1. HgBeSe2 in I-42d, tetragonal, Li_{Be} defect, optimal growth conditions for forming the defect: r²SCAN with HSE06 band edges (remark: further charges may be stable) formation energy with the Fermi level at midgap 0.18 eV
2. Ca4As3 in Pbam, orthorhombic, Se_{As} defect, 8i site, fractional coordinates 0.16, 0.18, 0.23, growth regime where this defect forms most readily: r²SCAN+rVV10 with HSE06 band edges (remark: further charges may be stable) formation energy with the Fermi level at midgap 0.39 eV
3. Li8PbO6 in R-3, rhombohedral, Pb_{Li} defect, 6c position, (x, y, z) = (0, 0, 0.35), growth chemical potentials minimizing the defect's E_form: r²SCAN with HSE06 band edges (remark: further charges may be stable) formation energy with the Fermi level at midgap 1.92 eV
4. Ba13Sn8Si6As22 in I-42m, tetragonal, La_{Ba} defect, 16j site at (0.13, 0.37, 0.58), most favorable growth conditions for the defect: r²SCAN+rVV10 with HSE06 band edges (remark: further charges may be stable) formation energy with the Fermi level at midgap 0.66 eV
5. CaAl2O4 in P21/m, Cl on O's site, site 2e at 0.04 0.25 0.7, in the growth that favours it most: r²SCAN with HSE06 band edges (remark: further charges may be stable) formation energy with the Fermi level at midgap 2.47 eV
6. Ba2Y(CO3)2F3 in Pbcn, orthorhombic, F_{O} defect, 8d (0.09, 0.48, 0.89), at the defect's most favourable chemical potentials: r²SCAN with HSE06 band edges (remark: further charges may be stable) formation energy with the Fermi level at midgap 2.30 eV
7. InAl3N4 in Cm, Si on Al's site, site 2a at 0.5 0 0.5, in equilibrium with the phases into which the crystal would decompose: r²SCAN with HSE06 band edges (remark: further charges may be stable) formation energy with the Fermi level at midgap -0.12 eV
8. beta-La2WO6, N_{O} defect, 4a site (0.0, 0.29, 0.82), most favorable growth conditions for the defect: r²SCAN with HSE06 band edges formation energy with the Fermi level at midgap 1.64 eV
9. AgCd2AlS4 in I-42m, tetragonal, Mg_{Al} defect, optimal growth conditions for forming the defect: r²SCAN with HSE06 band edges (remark: further charges may be stable) formation energy with the Fermi level at midgap 0.58 eV
10. B1 YN, Mg_{Y} defect, optimal growth conditions for forming the defect: r²SCAN with HSE06 band edges formation energy with the Fermi level at midgap 1.58 eV
11. CsSbPo2 in P21/c, Mg on Sb's site, in the growth that favours it most: r²SCAN+rVV10 with HSE06 band edges formation energy with the Fermi level at midgap 0.73 eV
12. AuOF in R-3, rhombohedral, N_{O} defect, in equilibrium with the host's decomposition products: r²SCAN with HSE06 band edges formation energy with the Fermi level at midgap 3.18 eV
13. CuScS2 in P3m1, trigonal, P_{S} defect, 1c (2/3, 1/3, 0.14), at the chemical potentials most favorable to the defect: r²SCAN with HSE06 band edges formation energy with the Fermi level at midgap 0.66 eV
14. Ag2CdSiS4 in Pmn2_1, orthorhombic, N_{S} defect, 2a site (0, 0.39, 0.87), most favorable growth conditions for the defect: r²SCAN with HSE06 band edges formation energy with the Fermi level at midgap 2.49 eV
15. BaGe2P2 in P42mc, O on P's site, in the growth that favours it most: r²SCAN with HSE06 band edges formation energy with the Fermi level at midgap 2.05 eV
16. stannite-type CuZn2GaS4, Li_{Zn} defect, optimal growth conditions for forming the defect: r²SCAN with HSE06 band edges formation energy with the Fermi level at midgap -0.12 eV
17. Cd5SeS4 in R3m, rhombohedral, S_{Cd} defect, 3a site (0, 0, 0.8), most favorable growth conditions for the defect: r²SCAN+rVV10 with HSE06 band edges (remark: further charges may be stable) formation energy with the Fermi level at midgap 2.28 eV
18. Li4WO5 in P-1, V on Li's site, site 2i at 0.07 0.19 0.7, in the growth that favours it most: r²SCAN with HSE06 band edges (remark: further charges may be stable) formation energy with the Fermi level at midgap -1.42 eV
19. Cu2HgSiTe3Se in Cm, monoclinic, V_{Se} defect, optimal growth conditions for forming the defect: r²SCAN+rVV10 with HSE06 band edges formation energy with the Fermi level at midgap 1.57 eV
20. Ag2MgGeS4 in I-4, Al on Ge's site, in the growth that favours it most: r²SCAN with HSE06 band edges formation energy with the Fermi level at midgap 0.40 eV
21. zinc-blende CdSe in F-43m, Se vacancy, in the growth that favours it most: r²SCAN+rVV10 with HSE06 band edges formation energy with the Fermi level at midgap 1.19 eV
22. SrZn2Sb2 in P-3m1, trigonal, Li_{Sr} defect, optimal growth conditions for forming the defect: r²SCAN+rVV10 with HSE06 band edges formation energy with the Fermi level at midgap 0.19 eV
23. Mg2HgZnSe4 in I-42m, Fe on Mg's site, in the growth that favours it most: r²SCAN+rVV10 with HSE06 band edges formation energy with the Fermi level at midgap 0.28 eV
24. Sr7Zr(BO3)6 in R-3, rhombohedral, La_{Sr} defect, 3a site (0, 0, 0), most favorable growth conditions for the defect: r²SCAN with HSE06 band edges (remark: further charges may be stable) formation energy with the Fermi level at midgap -0.57 eV
25. BiSnSbO6 in P312, Zr on Bi's site, in the growth that favours it most: r²SCAN with HSE06 band edges formation energy with the Fermi level at midgap 1.05 eV
26. Be5Te3Se2 in I-4m2, tetragonal, V_{Te} defect, 4f site at (0, 0.5, 0.64), at the chemical potential limit giving the lowest defect formation energy: r²SCAN with HSE06 band edges formation energy with the Fermi level at midgap 3.50 eV
27. Y4GeTe4 in C2/m, monoclinic, V_{Ge} defect, optimal growth conditions for forming the defect: r²SCAN+rVV10 with HSE06 band edges (remark: further charges may be stable) formation energy with the Fermi level at midgap 2.05 eV
28. AgScSe2 in P-3m1, trigonal, N_{Se} defect, optimal growth conditions for forming the defect: r²SCAN with HSE06 band edges formation energy with the Fermi level at midgap 1.79 eV
29. 10H-ZnS, Li_{Zn} defect, 2b site at fractional coordinates 1/3, 2/3, 0.1, optimal growth conditions for forming this defect: r²SCAN with HSE06 band edges (remark: further charges may be stable) formation energy with the Fermi level at midgap -0.17 eV
30. CaAl2SiO6 in Cc, interstitial H, in the growth that favours it most: r²SCAN with HSE06 band edges formation energy with the Fermi level at midgap 1.13 eV
31. MgCdTe2 in I-42d, tetragonal, H_{i} defect, optimal growth conditions for forming the defect: r²SCAN+rVV10 with HSE06 band edges formation energy with the Fermi level at midgap 2.11 eV
32. KCuZrS3 in Cmcm, orthorhombic, V_{Zr} defect, optimal growth conditions for forming the defect: r²SCAN with HSE06 band edges formation energy with the Fermi level at midgap 1.64 eV